First-principles data

PbMgS2 (space group C2/m)
functional: HSE06
calculated E_gap: 1.71 eV